| Formula | Symmetry | Case | Functional | Film's refractive index n at 365 nm | Film's extinction coefficient k at 365 nm |
|---|---|---|---|---|---|
| LiTaO2 | P63/mmc, #194 | gap: G0W0, wavelength: 365, period: 100, width: 30, height: 150 | r²SCAN with the gap of G0W0 from r²SCAN, with independent particles | 3.17 | 0.52 |